{"formula": "trigonal Hf3ZrSe7Te", "sg": "P3m1", "case": "V_Hf^{0} (site 2 of 3), 36-atom cell, from the pure elements", "xc": "r²SCAN+D3(BJ)", "formation energy [eV]": 8.3}
{"formula": "Ti3AlCN MAX phase", "sg": "P-3m1", "case": "V_N^{0}, 48-atom cell, from the pure elements", "xc": "PET-OMat-S (machine-learned potential)", "formation energy [eV]": 3.6}
{"formula": "cubic Ti3GaC (titanium gallium carbide)", "sg": "Pm-3m", "case": "V_C^{0}, 40-atom cell, from the pure elements", "xc": "GGA-PBEsol", "formation energy [eV]": 2.4}
{"formula": "monoclinic Na2MnSiO4", "sg": "Pc", "case": "Mn_i^{0}, 32-atom cell, from the pure elements", "xc": "r²SCAN", "formation energy [eV]": 4.4}
{"formula": "cubic NiO (nickel oxide)", "sg": "Fm-3m", "case": "V_O^{0}, O-rich", "xc": "r²SCAN+U", "formation energy [eV]": 4.6}
{"formula": "cubic ordered Ba0.5Sr0.5Mg2", "sg": "F-43m", "case": "V_Ba^{0}, 24-atom cell, from the pure elements", "xc": "HSE", "remark": "doubtful: it includes the strain energy of another functional's geometry", "formation energy [eV]": 1.7}
{"formula": "CuPt-ordered In0.5Ga0.5Sb", "case": "V_Sb^{0}, site 3a at 0 0 0.62, Sb-rich", "xc": "r²SCAN+rVV10", "formation energy [eV]": 2.1}
{"formula": "H2Ti6O13", "sg": "C2/m", "case": "neutral H vacancy, 42-atom cell, from the pure elements", "xc": "r²SCAN", "formation energy [eV]": 3.2}
{"formula": "ScZr2Zn3", "sg": "P4/mmm", "case": "neutral Zr vacancy, 24-atom cell, from the pure elements", "xc": "vdW-DF-cx", "remark": "doubtful: it includes the strain energy of another functional's geometry", "formation energy [eV]": 2.4}
{"formula": "rhombohedral RbK2Cu3As2 (rubidium potassium copper arsenide)", "sg": "R-3m", "case": "V_K^{0}, 32-atom cell, from the pure elements", "xc": "r²SCAN", "formation energy [eV]": 1.8}
{"formula": "monoclinic Hf6NbC4N3", "sg": "Cm", "case": "V_C^{0} (site 3 of 4), 42-atom cell, from the pure elements", "xc": "PET-MAD-S 1.6 (machine-learned potential)", "formation energy [eV]": 1.7}
{"formula": "trigonal Sn3GeSSe7", "sg": "P3m1", "case": "S_Sn^{0} (site 3 of 3), 48-atom cell, from the pure elements", "xc": "HSE06+D3(BJ)", "remark": "doubtful: it includes the strain energy of another functional's geometry", "formation energy [eV]": 2.9}
{"formula": "tetragonal Ru-Cu-Zn compound RuCu3Zn4", "sg": "P4/mmm", "case": "V_Zn^{0}, 32-atom cell, from the pure elements", "xc": "r²SCAN", "formation energy [eV]": 1.5}
{"formula": "tetragonal Nb-Ru-Ir compound Nb3Ru7Ir2", "sg": "P-4m2", "case": "V_Ru^{0} (site 4 of 4), 48-atom cell, from the pure elements", "xc": "GGA-PBEsol", "formation energy [eV]": 2.6}
{"formula": "zinc-blende GaAs", "sg": "F-43m", "case": "neutral As vacancy, As-rich", "xc": "r²SCAN", "formation energy [eV]": 3.9}
{"formula": "Nb8Pd", "sg": "I4/mmm", "case": "neutral Nb vacancy (14-fold site), 27-atom cell, Pd-rich", "xc": "PET-OMat-S (machine-learned potential)", "formation energy [eV]": 2.8}